Computed values

According to PBEsol, ZrC12 (Fm-3m) has a cell volume V of 362.9 Å³, a number of atoms in the cell of 52 and a volume per atom of 6.978 Å³. At the PET-MAD-S 1.6 (machine-learned potential) level, Bi$_2$CuAgLi$_4$ (R3m, rhombohedral) shows a unit cell volume (hexagonal axes, Z = 3) of 438.2 Å³. According to r²SCAN, AlGaSr (P6$_3$/mmc, hexagonal) has a unit cell volume of 160.4 Å³ and a number of atoms in the cell of 6. According to r2SCAN+U+rVV10, MoOF3 (Cm) has a volume of the unit cell (20 atoms) of 248.0 Å³. At the LDA level, ordered Cd$_{0.5}$Zn$_{0.5}$Se (P$\bar{4}$m2, tetragonal) shows a cell volume V of 96.51 Å³ and a number of atoms in the cell of 4. At the PET-OMAD-S (machine-learned potential) level, AuAlS2 (I-42d) shows a volume of the conventional unit cell (16 atoms) of 327.9 Å³. According to PBE, NbSiC$_2$ (R3m, rhombohedral) has a volume of the conventional unit cell (hexagonal axes, 12 atoms) of 148.7 Å³ and a volume per atom of 12.39 Å³. According to vdW-DF3-opt1, AlGa$_2$InAs$_4$ (R3m, rhombohedral) has a conventional cell volume (hexagonal axes, 24 atoms) of 576.7 Å³. At the r2SCAN+U level, Rb3PuO4(OH)2·H2O (P21/c) shows a unit cell volume of 870.0 Å³ and a number of atoms in the cell of 60. According to PBEsol, Au$_3$AgPd$_2$Cr$_2$ (Fmmm, orthorhombic) has a cell volume of 499.0 Å³ and a number of formula units Z of 4. According to SevenNet-0 (machine-learned potential), Fe3In2Si3 (P-1) has a conventional cell volume (Z = 2) of 224.0 Å³. According to r2SCAN+rVV10, NbTaZr$_2$ (Immm, orthorhombic) has a unit-cell volume of 159.4 Å³, a number of formula units Z of 2 and a volume per atom of 19.93 Å³.